{"formula": "double perovskite NaLa2IrO6", "xc": "r2SCAN meta-GGA", "K_0 [GPa]": 114}